Task: estimate the r2SCAN meta-GGA result for Cd₇H₂P₄O₂₂Se₂ [P2₁/c, #14].
Answer: conventional cell volume 976.1 Å³, number of atoms in the cell 74 and volume per atom 13.19 Å³

Q: What does MS-B86bl give for WRuTiN₃ [P6̄, #174]?
A: The cell volume V is 59.46 Å³, the number of atoms in the cell is 6 and the volume per atom is 9.910 Å³.

Q: What does SevenNet-l3i5 (machine-learned potential) give for AlYScN₃ [Imm2, #44]?
A: The cell volume (12 atoms) is 141.7 Å³.

Task: estimate the DFT (PBEsol) result for BaCoOSe [Cmcm].
Answer: volume of the unit cell 315.4 Å³ and number of atoms in the cell 16